Calculated properties

crystal	space group	functional	result
Rb2IClF6	P1	r2SCAN shifted to the HSE06 gap	threshold energy for direct absorption of 1 per micrometer 4.70 eV; calculated blueshift of the absorption onset from the bandgap 0.02 eV; threshold energy for direct absorption of 10 per micrometer 4.74 eV; coefficient of direct absorption for 589 nm light 0.00 per μm; ideal solar cell efficiency η (thickness L = 0.5 μm, direct absorption) 0.0 %
O15P4SiY2	P2_12_12	r²SCAN	maximum phonon frequency 1321 cm^-1; highest Γ-point LO phonon wavenumber 1319 cm^-1